{"compound": "orthorhombic NaSr4SiS4", "space_group": "Ccce, orthorhombic", "method": "r²SCAN", "unit cell volume (Z = 16) [Å³]": 4296, "volume per atom [Å³]": 26.85}
{"compound": "orthorhombic Pt6Cu5Al", "space_group": "Cmmm, orthorhombic", "method": "r²SCAN", "unit cell volume (Z = 2) [Å³]": 325.0}
{"compound": "monoclinic ordered MgGeP1.5As0.5", "space_group": "C2, monoclinic", "method": "HSE", "unit cell volume (16 atoms) [Å³]": 362.6}
{"compound": "orthorhombic SrNi3O6", "space_group": "Cmcm, orthorhombic", "method": "r²SCAN", "unit cell volume (40 atoms) [Å³]": 486.4, "volume per atom [Å³]": 12.16}